- monoclinic CrV8W (C2/m): HSE (remark: doubtful: it relaxed to a cell whose proportions differ from the given one's by over 8%) heat of formation 0.06 eV atom⁻¹
- cubic Ba2O6TaY (Fm-3m): r²SCAN+rVV10 heat of formation -3.54 eV atom⁻¹